{"compound": "CsYS2O8", "space_group": "P-3m1, no. 164", "system": "in the CsScS2O8 lattice", "method": "DFT (PBEsol)", "lowest optical-branch frequency at the BZ center (negative for an imaginary mode) [cm⁻¹]": -106.4, "average high-frequency dielectric constant": 2.548, "static refractive index n(0) averaged over directions": 1.596, "birefringence (ne − no)": -0.001}
{"compound": "V2CGe", "space_group": "R-3m", "method": "SevenNet-0 (machine-learned potential)", "lowest optical-branch frequency at the BZ center (negative for an imaginary mode) [cm⁻¹]": 115.1}
{"compound": "Rb2Ag2SeTe", "space_group": "P-6m2", "method": "PET-MAD-S 1.6 (machine-learned potential)", "lowest optical-branch frequency at the BZ center (negative for an imaginary mode) [cm⁻¹]": 39.55}
{"compound": "MgZn2O3", "space_group": "I4/mmm, no. 139", "system": "at p = 4.5 GPa", "method": "DFT (PBEsol)", "lowest optical-branch frequency at the BZ center (negative for an imaginary mode) [cm⁻¹]": 126.4, "orientation-averaged phonon thermal conductivity at 300 K [W/m-K]": 16.32, "in-plane (⊥ c) lattice thermal conductivity at 300 K [W/m-K]": 17.75, "orientation-averaged phonon thermal conductivity at 300 K for isotopically pure material [W/m-K]": 16.61}
{"compound": "CdHgSe2", "space_group": "R3m", "method": "DFT (PBEsol)", "lowest optical-branch frequency at the BZ center (negative for an imaginary mode) [cm⁻¹]": 20.31}
{"compound": "cubic CaSiO3 perovskite", "system": "(110)-plane biaxial strain: +1.5%", "method": "CHGNet 0.3.0+D3(BJ) (machine-learned potential)", "lowest optical-branch frequency at the BZ center (negative for an imaginary mode) [cm⁻¹]": 115.7}
{"compound": "V8W", "space_group": "I4/mmm", "method": "MACE-MPA-0 (machine-learned potential)", "lowest optical-branch frequency at the BZ center (negative for an imaginary mode) [cm⁻¹]": 122.0}
{"compound": "4H-ZnS", "system": "shear strain of +6.75% between the [1-100] and [11-20] directions", "experiment": "unstrained ZnS (phase not stated): electronic permittivity = 5.1 (from n squared), refractive index = 2.36 (optical region)", "method": "DFT (PBEsol)", "lowest optical-branch frequency at the BZ center (negative for an imaginary mode) [cm⁻¹]": 53.28, "average high-frequency dielectric constant": 6.099, "static refractive index n(0) averaged over directions": 2.470}